First-principles data

[r2SCAN meta-GGA] YSc3Pd8Sn4 (R-3m): cell volume (hexagonal axes, 48 atoms) = 864.5 Å³
[r2SCAN meta-GGA] SnGe (P63mc): unit cell volume = 115.0 Å³, number of formula units Z = 2